Simulation summary

(211)-oriented cubic calcium sulfoaluminate surface by r2SCAN meta-GGA → specific surface energy 1.3 J/m^2
monoclinic tellurium dioxide (space group C2/c), +3% [100]/[010] shear strain by rev-vdW-DF2 → directionally averaged hole effective mass (harmonic mean) 1.047 m_0, strain energy 0.894 meV atom⁻¹, shear stress 0.566 GPa
KZnScF6 (space group Imma) by r2SCAN shifted to the HSE06 gap → a-axis refractive index at 589 nm 1.42, index of refraction along b at a wavelength of 589 nm 1.40, real part of the refractive index for E ∥ c at 589 nm 1.41
monoclinic indium telluride In5Te (space group Cm) by r2SCAN meta-GGA → worst-axis ρ0λ 25.1 ×10⁻¹⁶ Ω m²
Y2MnSe4 (space group Fd-3m), at 300 K by r2SCAN+rVV10 → 50% quantile of the κL-weighted phonon frequency distribution 30 cm^-1, 90% quantile of the κL-weighted phonon frequency distribution 93 cm^-1
orthorhombic HfTi2Ir intermetallic (space group Immm) by r2SCAN meta-GGA → nearest-neighbour bond length d(Ti–Ir) 2.74 Å, nearest-neighbour bond length d(Hf–Ir) 2.76 Å
orthorhombic zinc manganese oxide Zn2Mn3O8 (space group Pmn2_1) by r2SCAN+U → Pugh's ductility index (B/G) 2.54, longitudinal acoustic velocity 6.85 km s⁻¹, S-wave velocity VS 3.48 km s⁻¹, mean sound speed 3.90 km s⁻¹, Debye temperature (ΘD) 536 K, theoretical minimum κL 1.6 W m⁻¹ K⁻¹
tetragonal lanthanum nickel silicide LaNi2Si2 (space group I4/mmm), neutral silicon vacancy, Si-rich conditions by r2SCAN meta-GGA → defect formation energy without geometry optimisation 3.01 eV, change in total magnetic moment 0.0 μB